{"compound": "titanium", "space_group": "P6/mmm, no. 191", "system": "dilute solid solution of copper", "method": "DFT-r2SCAN", "remark": "it replaces Ti", "solution energy referenced to the solute's elemental chemical potential [eV]": 0.47, "solution energy referenced to the solute chemical potential at saturation [eV]": 0.81, "volume difference relative to the pure host [Å³ per solute atom]": -5.1}
{"compound": "Cu3AsS4", "space_group": "P-43m, no. 215", "system": "dilute solid solution of manganese", "method": "DFT-r2SCAN", "remark": "it replaces As; with a chemical potential of -0.7 eV for the replaced atom", "solution energy referenced to the solute's elemental chemical potential [eV]": -2.52}
{"compound": "face-centered cubic gold", "system": "dilute solid solution of ruthenium", "method": "DFT-r2SCAN", "remark": "it replaces Au", "solution energy referenced to the solute's elemental chemical potential [eV]": 1.37, "solution energy referenced to the solute chemical potential at saturation [eV]": 1.37, "volume difference relative to the pure host [Å³ per solute atom]": -2.6, "magnetic moment m of the solute [μB]": 1.8, "maximum binding energy between the solute and a neighbouring vacancy [eV]": -0.15}